{"formula": "Hf₆BSn₂", "sg": "#189", "xc": "DFT-PBE", "unit cell volume [Å³]": 181.1, "number of formula units Z": 1, "volume per atom [Å³]": 20.12}